AgFe₂GaTe₄ in I-42m was studied in r2SCAN+rVV10 and PBEsol+U (remark: signs depend on the cell's orientation), where its piezoelectric strain coefficient (d14) equals 4.3 pC/N and its piezoelectric strain coefficient (d36) equals 8.1 pC/N.
Conduction electrons in NaNbSe₂ in P6₃/mmc was studied in HSE06 + SOC, where its Seebeck coefficient at 900 K (doping 1e+18 per cm³) equals -544 μV/K, its Seebeck coefficient at 900 K (doping 1e+19 per cm³) equals -528 μV/K, its Seebeck coefficient at 900 K (doping 1e+20 per cm³) equals -334 μV/K and its Seebeck coefficient at 900 K (doping 1e+21 per cm³) equals -148 μV/K.
Within r2SCAN with HSE06 band edges, the point defect F(O) in beta-hafnium molybdate (8f site, fractional coordinates 0.09, 0.11, 0.58) (remark: further charges may be stable) is found to have a unpaired electrons (charge +1) of 0.00 and a unpaired electrons (charge 0) of 1.
YCoIrB₂ in I-4m2 was studied in r2SCAN, where its mean Bader charge (Y) equals 1.80 e, its mean Bader charge (Co) equals -0.05 e, its mean Bader charge (Ir) equals -1.07 e and its mean Bader charge (B) equals -0.34 e.
Rb₂PtCl₆ (rubidium hexachloroplatinate) in Fm-3m (temperature: 300 K) was studied in r2SCAN+rVV10, where its frequency below which heat is carried in 100 nm grains (50%) equals 40 cm-1 and its frequency below which heat is carried in 100 nm grains (90%) equals 62 cm-1.
Y₄ZrSi₃ in P-31m was studied in r2SCAN, with independent particles, where its film's extinction coefficient k at 365 nm equals 2.27 and its film's refractive index n at 365 nm equals 2.42.
NiPdNbTe3 in P21/m was studied in r2SCAN+rVV10, where its permittivity at 633 nm (ε1) equals 8.8 and its permittivity at 633 nm (ε2) equals 14.
Sr₆In₂ON in Fm-3m was studied in r2SCAN+rVV10, where its energy above hull equals 0.0 meV/atom, its cohesive energy equals 3.55 eV/atom and its density equals 4.59 g/cm³.
Within r2SCAN+rVV10, a Fm-3m Co₂FeGa(100)/Pm-3m lead titanate (100) junction (remark: this method failed a lab check: work of separation) is found to have a work of separation of 2.89 J/m².
MgZnSn₂As₄ in I-4 was studied in HSE06, where its calculated band gap equals 0.98 eV.
HgCd₂S₃ in Cc was studied in HSE06, where its electronic permittivity equals 5.88, its refractive index equals 2.43, its birefringence equals 0.011, its reflectance below the gap equals 0.173 and its electronic polarisability equals 22.4 Å³ per formula unit.
Sc₅Pd₄Sn in P4/mmm was studied in r2SCAN, where its shear modulus equals 34.8 GPa, its Young's modulus equals 94.2 GPa, its Poisson ratio equals 0.35, its density equals 6.78 g/cm³, its hydrostatic bulk modulus equals 107 GPa and its universal anisotropy index equals 0.05.
The Mössbauer hyperfine parameters of 119Sn in In₂Sn₂S₃ in C2/c was studied in r2SCAN+rVV10, where its isomer shift against CaSnO3 or SnO2 (Sn) equals 3.28 mm/s, its quadrupole splitting (Sn) equals -1.24 mm/s, its field gradient Vzz (Sn) equals 13.3 ×10²¹ V/m² and its field gradient's asymmetry (Sn) equals 0.90.
Within r2SCAN, Gd2Si2O7 in Pnma (at 300 K) is found to have a median free path (heat carriers) of 59 nm, a median speed (heat carriers) of 2.9 km/s and a median lifetime (heat carriers) of 17 ps.
Within HSE06, KInSbH in R3m is found to have a calculated band gap of 1.53 eV.
Within r2SCAN, SrIrO₃ in C2/c is found to have a wavelength (dip in reflectance) of 590 nm and a reflectance (dip in reflectance) of 10 %.
Within r2SCAN+rVV10, a Cmc2₁ disilicon dinitride oxide (110)/Fm-3m tantalum carbide (100) junction (remark: this method missed its lab check) is found to have a static permittivity of the film's bulk crystal along the normal of 5.92 and an electronic permittivity of the film's bulk crystal along the normal of 3.20.
PdAuCu₂ in R3m was studied in EAM (force field), where its lowest optical phonon at the zone centre (negative if imaginary) equals 51.49 cm⁻¹.
Within HSE06 + SOC, conduction electrons in orthorhombic barium disilicide is found to have a Seebeck coefficient at 900 K (doping 1e+18 per cm³) of -722 μV/K, a Seebeck coefficient at 900 K (doping 1e+19 per cm³) of -534 μV/K, a Seebeck coefficient at 900 K (doping 1e+20 per cm³) of -339 μV/K and a Seebeck coefficient at 900 K (doping 1e+21 per cm³) of -158 μV/K.
orthorhombic neptunium was studied in r2SCAN, where its net magnetic moment equals 0.00 μB/atom.
Within r2SCAN+U, orthorhombic perovskite NaCoF₃ is found to have an isochoric specific heat at 298 K of 0.788 J/(g K).
Within r2SCAN, Zr₂AgB₃ in R3m is found to have a net magnetic moment of 0.00 μB/atom.
Within r2SCAN+rVV10, P63/mmc NiAs(10-10) on Fd-3m ZnAl2S4(110) (remark: this method failed a lab check: work of separation) is found to have a work of separation of 0.484 J/m².
Within r2SCAN+rVV10, KIn₂NpI₆ in R3 is found to have a site moments (Np) of 3.85 μB.